First-principles data

PBEsol+U run on CoVO₃ [Cmcm] finished: largest spin moment on one atom = 2.761 μB
HISS run on NpCl₃ [P6₃/m] finished: largest spin moment on one atom = 3.795 μB
HSE06 run on Cr2TiSe4 [C2/m] finished: largest spin moment on one atom = 3.390 μB
optB86b-vdW+U run on MgCdVO₄ [Cm] finished: largest spin moment on one atom = 1.036 μB
LDA run on RbGdS₂ [P6₃/mmc] finished: largest spin moment on one atom = 6.905 μB
HSE06 run on SrIrPdO₆ [P312] finished: largest spin moment on one atom = 1.543 μB
PBEsol run on NaLiMn2Cl6 [R3] finished: largest spin moment on one atom = 4.425 μB, energy of mixing from NaMnCl3 and LiMnCl3 in the R-3 structure = 4.737 meV/atom
LC-ωPBE run on K2GaCoO4 [Pm] finished: largest spin moment on one atom = 1.806 μB
DD-RSH-CAM run on MnTe [Cmc2₁], -2.4% biaxial strain in the (100) plane finished: largest spin moment on one atom = 4.616 μB; vs expt.: unstrained MnTe (NiAs type, P63/mmc): ordered moment 5 μB (for Mn)
vdW-DF-C09 run on TiMnO4 [I-4m2], (100) surface, 7.4 Å film finished: largest spin moment on one atom = 2.617 μB
rSCAN run on CsOsF₆ [R3̄m] finished: largest spin moment on one atom = 2.192 μB
r2SCAN run on FePd₂Zn, (110)-cut slab, about 8 Å thick, with Ga for the outermost Zn finished: largest spin moment on one atom = 3.312 μB
PBEsol+SOC run on Ba₂NiN₂ [I4/mmm], (001) surface plane, 18.9 Å film finished: largest spin moment on one atom = 0.914 μB, largest orbital moment on one atom, in size = 0.017 μB
r2SCAN run on PbCo₂F₆ [P3̄1m] finished: largest spin moment on one atom = 2.759 μB
HSE06 run on SmOBr [P4/nmm] (remark: doubtful: it relaxed to a cell whose proportions differ from the given one's by over 8%) finished: largest spin moment on one atom = 4.888 μB
WC run on Rb₄RuO₄ [C2/m] finished: largest spin moment on one atom = 1.253 μB